According to r²SCAN, Zr4N (Cmce) has a surface energy of the lowest termination of the easiest face of 1.71 J/m² and a work function of the lowest termination of the easiest face of 3.35 eV.